- NdSm3S6 in No. 11: r2SCAN+rVV10 electron effective mass m_e* along the b direction 0.44 m_e, electron effective mass m_e* at 2° from the (001) normal 0.92 m_e, electron m* at 2° relative to the a axis 1.9 m_e
- cesium hexabromouranate(V) in No. 166: r2SCAN+U m_e* in the ab plane 6.8 m_e, electron m* (∥ c) 3.4 m_e